1. TlSbO2 (C2/c): r2SCAN meta-GGA unit cell volume 340.3 Å³, number of formula units Z 4
2. Th3OsAs2 (P4/nmm): r2SCAN meta-GGA cell volume V (Z = 2) 318.6 Å³
3. SrPtSi3 (I4mm): r2SCAN meta-GGA cell volume V 185.2 Å³, number of atoms in the cell 10
4. Y2FeGe2 (C2/m): r2SCAN meta-GGA cell volume V (Z = 4) 407.8 Å³, volume per atom 20.39 Å³
5. CaCu5-type lanthanum pentanickel: MACE-MPA-0 (machine-learned potential) cell volume V (6 atoms) 86.27 Å³, volume per atom 14.38 Å³
6. Cs2YAsSe (P-6m2): PET-OMat-S (machine-learned potential) (remark: doubtful: it relaxed to a cell whose proportions differ from the given one's by over 8%) volume of the conventional unit cell (5 atoms) 246.6 Å³
7. V5Ru3 (P4/mmm): HSE06 hybrid DFT cell volume (Z = 1) 104.2 Å³, volume per atom 13.02 Å³
8. Ba2SrZn3In9 (Fmm2): GGA-PBEsol volume of the unit cell (60 atoms) 1564 Å³
9. AgInTe (Pnma): r2SCAN meta-GGA cell volume 334.7 Å³, number of formula units Z 4
10. A15 triniobium aluminide: revTPSS cell volume 137.2 Å³, number of atoms in the cell 8
11. zinc orthogermanate (I-42d): GGA-PBEsol unit cell volume (28 atoms) 336.6 Å³
12. Rb3Ho2ErTe6 (C2/m): r2SCAN+rVV10 unit cell volume (Z = 2) 869.0 Å³
13. rock-salt YbSe (Fm-3m): SevenNet-0 (machine-learned potential) cell volume V 207.2 Å³, number of formula units Z 4
14. MoWC2 (P-3m1): r2SCAN meta-GGA unit cell volume 41.91 Å³, number of formula units Z 1
15. Li3UO3N (P63/mmc): r2SCAN meta-GGA unit-cell volume 185.8 Å³, number of atoms in the cell 16
16. Ca4Sb2S (I-42d): r2SCAN meta-GGA unit cell volume 797.1 Å³, number of atoms in the cell 28
17. RaPtCm2O5 (P4/mbm): r2SCAN meta-GGA volume of the unit cell (18 atoms) 273.2 Å³, volume per atom 15.18 Å³
18. SrTiO3 (P4mm): GGA-PBE cell volume 61.50 Å³, number of formula units Z 1
19. MgCdHf2Pt3 (Pm): PET-MAD-S 1.6 (machine-learned potential) unit-cell volume (Z = 2) 263.2 Å³
20. Ti2B2O7 (C2/m): r2SCAN meta-GGA volume of the unit cell 196.7 Å³, number of atoms in the cell 22, volume per atom 8.940 Å³
21. NaLaTi2O6 (R32): r2SCAN meta-GGA cell volume (hexagonal axes, 30 atoms) 345.3 Å³
22. SiB39P40 (P-4): r2SCAN+rVV10 unit cell volume (80 atoms) 941.6 Å³
23. Hf3SnO8 (P-4m2): GGA-PBEsol unit cell volume (12 atoms) 131.9 Å³
24. Sc5C3As (Pnnm): r2SCAN meta-GGA unit cell volume 1113 Å³, number of atoms in the cell 72